Y7Ir6 (I4/mmm)
functional: r²SCAN
volume of the unit cell (Z = 2): 554.1 Å³

InAlO3 (R32)
functional: r2SCAN+D3(BJ)
volume of the conventional unit cell (hexagonal axes): 313.7 Å³
number of formula units Z: 6

Hf3ZrO8 (C2/m)
functional: GGA-PBE
unit cell volume (24 atoms): 302.3 Å³

MgCd3SeTe3 (P3m1)
functional: PET-MAD-S 1.6 (machine-learned potential)
unit-cell volume: 266.0 Å³
number of formula units Z: 1
volume per atom: 33.25 Å³

W2Se3S (R3m)
functional: r2SCAN+rVV10
cell volume V (hexagonal axes, 36 atoms): 721.1 Å³
volume per atom: 20.03 Å³

InGaAsSb (R3m)
functional: PBE+D3(BJ)
unit-cell volume (hexagonal axes): 349.8 Å³
number of formula units Z: 3

Ba3Rh4Cu2 (C2/m)
functional: r²SCAN
unit cell volume (Z = 2): 418.1 Å³

YbPdSb (F-43m)
functional: r²SCAN
volume of the unit cell: 284.1 Å³
number of atoms in the cell: 12
volume per atom: 23.67 Å³

YLuIn2O6 (I-42m)
functional: GGA-PBE
volume of the conventional unit cell (20 atoms): 269.2 Å³

Pd2Au4Bi3 (C2/m)
functional: r²SCAN
cell volume V (Z = 2): 371.5 Å³
volume per atom: 20.64 Å³

MgSO4 (I-4)
functional: HSE
unit cell volume (Z = 2): 212.4 Å³

GeC (R3m)
functional: PET-MAD-S 1.6 (machine-learned potential)
unit cell volume (hexagonal axes): 572.1 Å³
number of atoms in the cell: 48

CeTe2 (P4/nmm)
functional: GGA-PBE
volume of the conventional unit cell (6 atoms): 187.3 Å³
volume per atom: 31.22 Å³

GaAl2P2As (P3m1)
functional: GGA-PBEsol
unit cell volume (6 atoms): 126.9 Å³

PdZrSb2 (P4/nmm)
functional: r²SCAN
unit-cell volume: 170.1 Å³
number of atoms in the cell: 8

Mn2Ni3Au3 (P-4m2)
functional: GGA-PBEsol
volume of the unit cell: 108.5 Å³
number of atoms in the cell: 8